Simulation summary

Ba3PdAg2 (Pnma, orthorhombic) by DFT (r2SCAN) => cell volume V (Z = 4) 847.4 Å³, volume per atom 35.31 Å³
Li4SrB2O6 (P4_2/mnm, tetragonal) by MACE-MPA-0+D3(BJ) (machine-learned potential) => cell volume V 278.7 Å³, number of atoms in the cell 26, volume per atom 10.72 Å³
Ca2LuPt7P3 (I-4m2, tetragonal) by DFT-PBEsol => cell volume V (26 atoms) 442.6 Å³
iron monoxide (C2/c, monoclinic) by r²SCAN+U => cell volume V 82.64 Å³, number of atoms in the cell 8
GaAlS3 (P3c1, trigonal) by r²SCAN+rVV10 => cell volume V (Z = 14) 1415 Å³, volume per atom 20.22 Å³
CoRhZrTe6 (P-3m1, trigonal) by r²SCAN+rVV10 => cell volume V (Z = 8) 1842 Å³
magnesium tin nitride (P3m1, trigonal) by SevenNet-0+D3(BJ) (machine-learned potential) => cell volume V 56.25 Å³, number of atoms in the cell 4
HfAl (P-6m2, hexagonal) by DFT-PBEsol => cell volume V (Z = 1) 38.56 Å³
Ir3Al5 (P2/m, monoclinic) by rev-vdW-DF2 => cell volume V 127.9 Å³, number of atoms in the cell 8
ZnSb2 (P4_32_12, tetragonal) by r²SCAN+rVV10 => cell volume V 322.0 Å³, number of formula units Z 4
LaZn2In (Pmma, orthorhombic) by DFT-PBEsol => cell volume V 172.2 Å³, number of formula units Z 2
NaEr(SO4)2 (P21/m) by DFT (r2SCAN) => cell volume V (24 atoms) 299.8 Å³
Mg5Y (P2/m, monoclinic) by DFT-PBEsol => cell volume V (Z = 1) 144.1 Å³
NbMnRhGa (F-43m) by DFT (r2SCAN) => cell volume V (16 atoms) 236.6 Å³
iridium monoboride (Cmcm, orthorhombic) by r²SCAN-L => cell volume V (8 atoms) 84.28 Å³
BaZn2(BO3)2 (P-1, triclinic) by DFT (r2SCAN) => cell volume V (11 atoms) 147.7 Å³